Calculated properties

formula	space group	method	result
monoclinic Co-Pd-Ni compound Co2Pd5Ni5	No. 12	PBEsol	unit cell volume 294.9 Å³; number of formula units Z 2
monoclinic Sc-W-Mo compound ScWMo4	No. 12	r2SCAN	unit cell volume (Z = 2) 196.0 Å³